* Ti5Mn2Co21 (P-3m1): GGA-PBE unit cell volume 316.7 Å³, number of atoms in the cell 28, volume per atom 11.31 Å³
* Tl$_2$CdSnTe$_4$ (I-42m): r2SCAN+rVV10 cell volume V 525.4 Å³, number of atoms in the cell 16
* CsNa$_2$Li$_3$Bi$_2$ (P3m1): GGA-PBEsol cell volume V 253.8 Å³, number of formula units Z 1, volume per atom 31.72 Å³
* SiGe (P63/mmc): GFN1-xTB (tight binding) conventional cell volume 74.34 Å³, number of atoms in the cell 4, volume per atom 18.58 Å³